Si21As13Se66 glass (at.%) by r2SCAN+rVV10 (remark: a learned potential made the glass) -> dens. 3.666 g/cm³, modulus of elasticity in tension 12.561 GPa, average coordination number Z 2.547, avg. bond length 2.334 Å, formation energy -0.276 eV atom⁻¹
HfO2–SiO2–ZrO2 glass (39 mol% HfO2, 38 mol% SiO2, 23 mol% ZrO2) by r2SCAN+rVV10 (remark: a learned potential made the glass) -> dens. 5.688 g/cm³, modulus of elasticity in tension 105.261 GPa, average cation coordination number 5.355, avg. bond length 1.970 Å, formation energy -3.383 eV atom⁻¹
Ge38Te34Se28 glass (at.%) by r2SCAN+rVV10 (remark: a learned potential made the glass) -> dens. 4.988 g/cm³, modulus of elasticity in tension 21.667 GPa, average coordination number Z 2.713, avg. bond length 2.534 Å, formation energy -0.054 eV atom⁻¹
LaPd2SbAs (space group P4/nmm, tetragonal) by r2SCAN -> crystallographic density D_x 8.53 g/cm³
X1-yttrium monosilicate by r2SCAN -> crystallographic density D_x 4.75 g/cm³, energy relative to the most stable decomposition products 12 meV per atom, crystal binding energy relative to isolated atoms 7.03 eV atom⁻¹; vs observed: Y2SiO5 (phase not stated): density = 4.49 g/cm³
Al2O3–MgO–SiO2 glass (25 mol% Al2O3, 38.7 mol% MgO, 36.2 mol% SiO2) by r2SCAN+rVV10 (remark: a learned potential made the glass) -> dens. 2.898 g/cm³, modulus of elasticity in tension 110.276 GPa, average cation coordination number 4.483, avg. bond length 1.840 Å, formation energy -3.077 eV atom⁻¹
Ca4SSe3 (space group R-3m, rhombohedral) by r2SCAN -> crystallographic density D_x 3.500 g/cm³, ⟨d_NN⟩ 2.934 Å, lattice parameter a 4.160 Å, cell length c 40.78 Å, average of the 6 shortest interatomic distances from the Ca site 2.942 Å
LiNiN (space group Pmc2_1, orthorhombic) by r2SCAN -> crystallographic density D_x 3.46 g/cm³, energy relative to the most stable decomposition products 188 meV per atom, crystal binding energy relative to isolated atoms 3.79 eV atom⁻¹
gamma′-Fe3NiN by r2SCAN+rVV10 -> crystallographic density D_x 7.53 g/cm³, energy relative to the most stable decomposition products 53 meV per atom, crystal binding energy relative to isolated atoms 4.97 eV atom⁻¹, D(E_F) 0.72 per eV per atom
Be0.75Mn0.25Se (space group F-43m, cubic), substitutionally disordered alloy by r2SCAN -> crystallographic density D_x 4.34 g/cm³
Ta2WMo3 (space group Amm2, orthorhombic) by r2SCAN -> crystallographic density D_x 14.12 g/cm³, energy relative to the most stable decomposition products 6 meV per atom, crystal binding energy relative to isolated atoms 6.94 eV atom⁻¹, D(E_F) 0.37 per eV per atom
TmFe4Ge2 (space group P4_2/mnm, tetragonal) by r2SCAN -> crystallographic density D_x 8.55 g/cm³
Ga5Ge28Si10Te29.1S27.9 glass (at.%) by a learned potential -> dens. 4.033 g/cm³, total atomic number density 33.417 atoms/nm³, MCN 2.931
In2O3–SiO2–SnO2–ZnO glass (38.9 mol% In2O3, 34.7 mol% SiO2, 15.3 mol% SnO2, 11.1 mol% ZnO) by r2SCAN+rVV10 (remark: a learned potential made the glass) -> mass density ρ_m 5.61 g/cm³
RbNbO3 (rubidium niobate) (space group P6_3/mmc, hexagonal) by r2SCAN -> crystallographic density D_x 5.05 g/cm³, crystal binding energy relative to isolated atoms 5.78 eV atom⁻¹
YSc2As3 (space group I4/mmm, tetragonal) by PBEsol -> crystallographic density D_x 5.254 g/cm³, ⟨d_NN⟩ 2.715 Å, lattice parameter a 3.924 Å, cell length c 16.56 Å, average of the 6 shortest interatomic distances from the As site 2.771 Å